DFT results

Pd3Cd2Si in R-3m; BEEF-vdW; density of states N(E) averaged over approximately E_F ± 0.4 eV: 0.314 states/eV per atom
Si2BP in I-42d; r2SCANh; calculated E_gap: 1.00 eV
Cd3Ca5 in P4/mmm; r2SCAN; absorptive part of the interband relative permittivity at 3 eV: 5.0; absorptive part of the interband relative permittivity at 5 eV: 2.7
GaAlN2 in P4/nmm; r2SCAN; lattice parameter a: 2.921 Å; lattice parameter c: 8.288 Å; density ρ: 5.858 g/cm^3; average nearest-neighbor distance: 2.026 Å; shortest N–X distance (X in the first shell): 1.994 Å; distance from nitrogen to the furthest atom in its first coordination sphere: 2.157 Å